Simulation summary

Formula & Space group & Theory & Unit cell volume [Å³] & Number of atoms in the cell \\
\hline
ordered In$_{0.5}$Al$_{0.25}$Ga$_{0.25}$Se$_{0.75}$Te$_{0.25}$ & Pm, monoclinic & rev-vdW-DF2 & 230.2 & 8 \\